DFT results

crystal  symmetry  method  result
I3 K1 Sr1  #62  r2SCAN+rVV10  cell volume (Z = 4) 870.6 Å³
Ta2HfSnS4  P-6m2  PET-MAD-S 1.6 (machine-learned potential)  cell volume (Z = 2) 322.3 Å³; volume per atom 20.14 Å³